Calculated properties

Crystal & Space group & System & Theory & Constant-volume heat capacity C$_{V}$ at 298 K (MLIP, harmonic approximation) [J/(mol K)] \\
\hline
hexagonal AgRbSe & P6$_{3}$/mmc, #194 & element: Rb & a learned potential, harmonic, at constant volume, on a structure that the potential relaxed and DFT didn't & 73.2 \\